1. Sc3Hf3FeAs2 (space group P-62m): r2SCAN unit cell volume 177.1 Å³, number of formula units Z 1
2. AgCuZnCl4 (space group Pc): r2SCAN cell volume 340.9 Å³, number of atoms in the cell 14